First-principles data

DFT-r2SCAN gives orthorhombic intermetallic Hf2PtAu (Cmmm) a conventional cell volume (8 atoms) of 150.2 Å³. EAM (force field) gives trigonal intermetallic Pt2Pd (P-3m1) a conventional cell volume (3 atoms) of 44.59 Å³. SevenNet-0 (machine-learned potential) gives orthorhombic ditantalum pentoxide (Ta2O5) (Cmmm) a conventional cell volume (14 atoms) of 198.0 Å³. PBEsol+D3 gives cubic intermetallic SrAg5 (F-43m) a conventional cell volume (Z = 4) of 469.9 Å³ and a volume per atom of 19.58 Å³. MACE-MPA-0 (machine-learned potential) predicts that tetragonal TiHfSiGeO8 (I-4m2) has a conventional cell volume of 261.8 Å³ and a number of formula units Z of 2. DFT-r2SCAN predicts that tetragonal intermetallic BaCa2Ag2 (I4/mmm) has a conventional cell volume (10 atoms) of 335.4 Å³. DFT-PBEsol predicts that Na2MgPb (P63/mmc) has a conventional cell volume of 229.0 Å³, a number of formula units Z of 2 and a volume per atom of 28.63 Å³. DFT-r2SCAN gives Zr2AlN (P63/mmc) a conventional cell volume (Z = 2) of 131.1 Å³ and a volume per atom of 16.39 Å³. DFT-r2SCAN gives NaSrP (P4/nmm) a conventional cell volume of 153.7 Å³ and a number of atoms in the cell of 6. DFT-r2SCAN gives hexagonal intermetallic Fe3Ni (P6_3/mmc) a conventional cell volume of 94.32 Å³ and a number of formula units Z of 2. DFT-r2SCAN predicts that tetragonal Ca2MgZn4Si3 (calcium magnesium zinc silicide) (P-4m2) has a conventional cell volume of 184.3 Å³, a number of atoms in the cell of 10 and a volume per atom of 18.43 Å³. HSE06+D3 gives C16H12O2 (P21) a conventional cell volume of 588.6 Å³ and a number of atoms in the cell of 60.